LiRhF6 [R-3, no. 148] was studied in r2SCAN meta-GGA, where its Rh 4d electron count per atom (filled states) equals 6.3, its occupied Rh 4d band centre relative to the VBM equals -4.69 eV, its F 2p electron count per atom (filled states) equals 5.5 and its occupied F 2p band centre relative to the VBM equals -3.37 eV. Within r²SCAN+rVV10, amorphous (Ta2O5)0.527(ZrO2)0.473 (remark: a learned potential made the glass) is found to have a mass density (ρ) of 7.029 g/cm^3, a Young's modulus of elasticity of 113.186 GPa, a mean number of nearest neighbours around a cation of 5.943, an avg. bond length of 2.019 Å and an energy of formation from the elements of -3.203 eV per atom.